Compound; Space group; Theory; Unit cell volume (Z = 2) [Å³]
Au₂SrGe₂; P4/nmm; DFT-PBEsol; 210.4